Calculated properties

Q: What does r²SCAN shifted to the HSE06 gap give for monoclinic F8 Hg1 Li1 Pd2 (space group C2/m)?
A: The calculated absorption onset energy minus bandgap is 0.00 eV, the E_onset (direct absorption, α = 10/μm) is 0.49 eV and the ideal solar cell efficiency η (thickness L = 0.5 μm, direct absorption) is 11.3 %.

Q: What does r²SCAN shifted to the HSE06 gap give for trigonal Cr1 Hg1 I1 O6 (space group P312)?
A: The calculated absorption onset energy minus bandgap is 0.52 eV, the E_onset (direct absorption, α = 10/μm) is 3.79 eV, the α_dir(589 nm) is 0.35 per μm and the ideal solar cell efficiency η (thickness L = 0.5 μm, direct absorption) is 13.0 %.

Task: estimate the r²SCAN+rVV10 shifted to the HSE06 gap result for monoclinic Cs2 F2 I4 Ti1 (space group C2/m).
Answer: calculated absorption onset energy minus bandgap 0.32 eV, E_onset (direct absorption, α = 10/μm) 2.26 eV, α_dir(589 nm) 1.5 per μm and ideal solar cell efficiency η (thickness L = 0.5 μm, direct absorption) 18.4 %

Q: What does r²SCAN shifted to the HSE06 gap give for trigonal Ag1 As2 La1 Zn1 (space group P3m1)?
A: The calculated absorption onset energy minus bandgap is 0.09 eV, the E_onset (direct absorption, α = 10/μm) is 1.65 eV, the α_dir(589 nm) is 45 per μm and the ideal solar cell efficiency η (thickness L = 0.5 μm, direct absorption) is 23.9 %.

Q: What does r²SCAN+rVV10 shifted to the HSE06 gap give for monoclinic Ce2 K3 S6 Tl1 (space group C2/m)?
A: The calculated absorption onset energy minus bandgap is 0.25 eV, the E_onset (direct absorption, α = 10/μm) is 2.15 eV, the α_dir(589 nm) is 8.2 per μm and the ideal solar cell efficiency η (thickness L = 0.5 μm, direct absorption) is 26.2 %.

Task: estimate the r²SCAN+U shifted to the HSE06 gap result for monoclinic B1 Fe1 Na3 O7 Si1 (space group P2_1/m).
Answer: calculated absorption onset energy minus bandgap 0.06 eV, E_onset (direct absorption, α = 10/μm) 2.18 eV and ideal solar cell efficiency η (thickness L = 0.5 μm, direct absorption) 29.5 %

Task: estimate the r²SCAN+U shifted to the HSE06 gap result for rhombohedral Ba3 Mn2 O9 Ru1 (space group R3m).
Answer: calculated absorption onset energy minus bandgap 0.39 eV, E_onset (direct absorption, α = 10/μm) 2.75 eV, α_dir(589 nm) 0.14 per μm and ideal solar cell efficiency η (thickness L = 0.5 μm, direct absorption) 17.3 %

Q: What does r²SCAN+rVV10 shifted to the HSE06 gap give for KTlOsCl6 (space group C2)?
A: The calculated absorption onset energy minus bandgap is 0.01 eV, the E_onset (direct absorption, α = 10/μm) is 3.23 eV, the α_dir(589 nm) is 3.0 per μm and the ideal solar cell efficiency η (thickness L = 0.5 μm, direct absorption) is 24.4 %.